First-principles data

HfTe2 (P-3m1); r2SCAN, intrinsic part, bands filled at 300 K; spin Hall conductivity in r2SCAN with the spin along its own flow: 66 ħ/e S/cm; spin Hall conductivity in r2SCAN: -28 ħ/e S/cm